Computed values

Within r2SCAN+rVV10, Sc<sub>3</sub>S<sub>2</sub> [P6<sub>3</sub>mc, hexagonal] is found to have an average surface energy of the equilibrium crystal shape of 1.153 J/m2, an area fraction of the dominant facet family in the Wulff shape of 50 %, an equilibrium morphology flatness of 1, an elongation of the equilibrium crystal habit of 1.21, a sphericity Ψ of the equilibrium particle shape of 0.94 and an energy of formation for a particle 5 nanometres in size of -1.531 eV atom⁻¹.